Compound & Symmetry & Case & Method & Remark & Result \\
\hline
Ca$_{2}$Al$_{2}$O$_{5}$ & #69 & nitrogen at the oxygen position, defect on 16n (0.22, 0, 0.11), at its most favourable allowed chemical potentials & r2SCAN with HSE06 band edges & - & formation energy with Fermi level at valence band top (charge +1) 1.42 eV; formation energy with Fermi level at valence band top (charge 0) 2.16 eV; formation energy with Fermi level at valence band top (charge -1) 4.23 eV \\
beta-Y$_{2}$Si$_{2}$O$_{7}$ & #12 & silicon vacancy defect, growth conditions most conducive to defect formation & r2SCAN with HSE06 band edges & further charges may be stable & formation energy with Fermi level at valence band top (charge +1) 4.39 eV; formation energy with Fermi level at valence band top (charge 0) 6.86 eV; formation energy with Fermi level at valence band top (charge -1) 9.62 eV; formation energy with Fermi level at valence band top (charge -2) 12.63 eV; formation energy with Fermi level at valence band top (charge -3) 16.30 eV; formation energy with Fermi level at valence band top (charge -4) 19.81 eV \\
Mg$_{4}$TiN$_{4}$ & #2 & nitrogen self-interstitial, growth conditions most conducive to defect formation & r2SCAN with HSE06 band edges & further charges may be stable & formation energy with Fermi level at valence band top (charge -3) 10.28 eV \\
La$_{3}$CuO$_{2}$S$_{3}$ & #62 & oxygen vacancy defect, growth environment most conducive to this defect, lattice site 4c (0.43, 0.25, 0.49) & r2SCAN with HSE06 band edges & - & formation energy with Fermi level at valence band top (charge +2) -0.15 eV \\
Ta$_{2}$Ni$_{3}$S$_{8}$ & #55 & fluorine at the sulfur position, Wyck. 4h, x/a = 0.08, y/b = 0.36, z/c = 0.5, allowed chemical potentials that minimize the defect's E$_{f}$ & r2SCAN with HSE06 band edges & further charges may be stable & formation energy with Fermi level at valence band top (charge +1) 0.57 eV; formation energy with Fermi level at valence band top (charge -1) 2.54 eV \\
Cd2ZnTe3 & Cc & F on Te's site, site 4a at 0.14 0.08 0.38, in the growth that favours it most & r2SCAN+rVV10 with HSE06 band edges & - & formation energy with Fermi level at valence band top (charge +1) 0.69 eV; formation energy with Fermi level at valence band top (charge 0) 2.14 eV; formation energy with Fermi level at valence band top (charge -1) 2.80 eV; formation energy with Fermi level at valence band top (charge -2) 4.99 eV \\
Sb2O3 & Pccn & Mg on Sb's site, in the growth that favours it most & r2SCAN with HSE06 band edges & further charges may be stable & formation energy with Fermi level at valence band top (charge 0) 2.44 eV; formation energy with Fermi level at valence band top (charge -1) 2.83 eV \\
Ag$_{2}$Al$_{2}$TeSe$_{3}$ & #5 & antisite selenium on the aluminum sublattice, growth conditions most conducive to defect formation & r2SCAN+rVV10 with HSE06 band edges & further charges may be stable & formation energy with Fermi level at valence band top (charge +2) 2.48 eV; formation energy with Fermi level at valence band top (charge +1) 2.00 eV; formation energy with Fermi level at valence band top (charge 0) 2.61 eV; formation energy with Fermi level at valence band top (charge -1) 3.55 eV; formation energy with Fermi level at valence band top (charge -2) 5.65 eV; formation energy with Fermi level at valence band top (charge -3) 7.56 eV \\
Mg3TeO6 & R-3 & Tm on Mg's site, in the growth that favours it most & r2SCAN with HSE06 band edges & further charges may be stable & formation energy with Fermi level at valence band top (charge +1) -2.13 eV; formation energy with Fermi level at valence band top (charge -1) 7.14 eV \\
K$_{3}$Ag$_{3}$As$_{2}$ & #166 & antisite silver on the potassium sublattice, growth environment most conducive to this defect, lattice site 6c (0, 0, 0.41) & r2SCAN+rVV10 with HSE06 band edges & - & formation energy with Fermi level at valence band top (charge 0) 0.95 eV; formation energy with Fermi level at valence band top (charge -1) 2.56 eV; formation energy with Fermi level at valence band top (charge -2) 4.41 eV \\
černýite (Cu$_{2}$CdSnS$_{4}$) & - & nickel at the tin position, growth conditions most conducive to defect formation & r2SCAN with HSE06 band edges & - & formation energy with Fermi level at valence band top (charge +2) 0.57 eV; formation energy with Fermi level at valence band top (charge 0) 1.26 eV; formation energy with Fermi level at valence band top (charge -1) 1.65 eV; formation energy with Fermi level at valence band top (charge -2) 2.96 eV \\
zinc-blende MgS & - & oxygen at the sulfur position, growth conditions most conducive to defect formation & r2SCAN with HSE06 band edges & - & formation energy with Fermi level at valence band top (charge +1) 0.80 eV; formation energy with Fermi level at valence band top (charge 0) 1.21 eV; formation energy with Fermi level at valence band top (charge -1) 6.09 eV \\
Li2CdSiS4 & Pmn21 & Li vacancy, in the growth that favours it most & r2SCAN with HSE06 band edges & further charges may be stable & formation energy with Fermi level at valence band top (charge +1) 0.54 eV; formation energy with Fermi level at valence band top (charge 0) 1.20 eV; formation energy with Fermi level at valence band top (charge -1) 2.28 eV \\
Ba3P6O6N8 & P-3 & Ba vacancy, site 1a at 0 0 0, in equilibrium with the phases into which the crystal would decompose & r2SCAN with HSE06 band edges & further charges may be stable & formation energy with Fermi level at valence band top (charge -1) 6.59 eV; formation energy with Fermi level at valence band top (charge -2) 7.56 eV \\
monoclinic Bi$_{4}$Ti$_{3}$O$_{12}$ & - & chlorine at the oxygen position, 2a position (0.22, 0.3, 0.19), optimal growth conditions for forming this defect & r2SCAN with HSE06 band edges & further charges may be stable & formation energy with Fermi level at valence band top (charge +1) -0.83 eV; formation energy with Fermi level at valence band top (charge 0) 2.43 eV \\
ordered Mg$_{0.25}$Zn$_{0.75}$S & #121 & fluorine at the sulfur position, growth conditions most conducive to defect formation & r2SCAN with HSE06 band edges & further charges may be stable & formation energy with Fermi level at valence band top (charge +1) -0.26 eV; formation energy with Fermi level at valence band top (charge -1) 5.21 eV \\
Lu$_{4}$Zr$_{3}$O$_{12}$ & #1 & antisite zirconium on the lutetium sublattice, 1a position (0.09, 0.55, 0.25), optimal growth conditions for forming this defect & r2SCAN with HSE06 band edges & further charges may be stable & formation energy with Fermi level at valence band top (charge +1) -4.47 eV; formation energy with Fermi level at valence band top (charge 0) 0.53 eV \\
post-aragonite BaCO$_{3}$ & - & chlorine at the oxygen position, at (0.25, 0.55, 0.63), Wyckoff 4e, for the growth condition that minimizes the defect's E$_{f}$ & r2SCAN with HSE06 band edges & further charges may be stable & formation energy with Fermi level at valence band top (charge 0) 3.88 eV; formation energy with Fermi level at valence band top (charge -1) 7.77 eV \\
perovskite LaTmO$_{3}$ & - & thulium vacancy defect, growth conditions most conducive to defect formation & r2SCAN with HSE06 band edges & further charges may be stable & formation energy with Fermi level at valence band top (charge +3) 2.96 eV; formation energy with Fermi level at valence band top (charge +2) 3.46 eV; formation energy with Fermi level at valence band top (charge +1) 4.34 eV; formation energy with Fermi level at valence band top (charge 0) 5.70 eV; formation energy with Fermi level at valence band top (charge -1) 7.14 eV; formation energy with Fermi level at valence band top (charge -3) 9.49 eV \\
α-Bi$_{2}$O$_{2}$(SeO$_{3}$) & - & lead at the bismuth position, growth environment most conducive to this defect, lattice site 4c (0.38, 0.25, 0.47) & r2SCAN+rVV10 with HSE06 band edges & further charges may be stable & formation energy with Fermi level at valence band top (charge -1) 1.99 eV \\
Mg$_{2}$SnGeN$_{4}$ & #31 & germanium vacancy defect, chemical potentials set by the host's decomposition products & r2SCAN with HSE06 band edges & - & formation energy with Fermi level at valence band top (charge +4) 2.07 eV; formation energy with Fermi level at valence band top (charge +3) 2.14 eV; formation energy with Fermi level at valence band top (charge +2) 2.51 eV; formation energy with Fermi level at valence band top (charge +1) 3.93 eV; formation energy with Fermi level at valence band top (charge 0) 5.67 eV; formation energy with Fermi level at valence band top (charge -1) 8.47 eV \\
ZnRhF$_{5}$ & #15 & antisite zinc on the rhodium sublattice, growth conditions most conducive to defect formation & r2SCAN with HSE06 band edges & further charges may be stable & formation energy with Fermi level at valence band top (charge 0) -0.06 eV; formation energy with Fermi level at valence band top (charge -1) 1.05 eV \\
olivine-type Mg$_{2}$SiS$_{4}$ & - & antisite sulfur on the silicon sublattice, growth conditions most conducive to defect formation & r2SCAN with HSE06 band edges & - & formation energy with Fermi level at valence band top (charge +2) -0.43 eV; formation energy with Fermi level at valence band top (charge +1) 1.06 eV; formation energy with Fermi level at valence band top (charge 0) 2.20 eV; formation energy with Fermi level at valence band top (charge -1) 4.49 eV; formation energy with Fermi level at valence band top (charge -2) 7.03 eV; formation energy with Fermi level at valence band top (charge -3) 10.78 eV \\
ordered W$_{0.5}$Mo$_{0.5}$S$_{2}$ & #35 & hydrogen in an interstitial position, growth conditions most conducive to defect formation & r2SCAN+rVV10 with HSE06 band edges & - & formation energy with Fermi level at valence band top (charge +1) 1.36 eV; formation energy with Fermi level at valence band top (charge 0) 2.27 eV; formation energy with Fermi level at valence band top (charge -1) 3.43 eV \\